crystal; space group; method; calculated direct gap E_g,dir [eV]
BaMgO2; P3121; PBEsol0; 5.588